formula; symmetry; theory; result
C10H16N2O4; P21/c; r2SCAN+rVV10; "minimum hydrogen–oxygen bond distance d_min 1.02 Å; minimum carbon–hydrogen bond distance d_min 1.08 Å; minimum carbon–oxygen bond distance d_min 1.22 Å; minimum carbon–nitrogen bond distance d_min 1.33 Å"
CaTb3Mn4O12; Pm; r²SCAN; average volume per atom 11.0 A^3/atom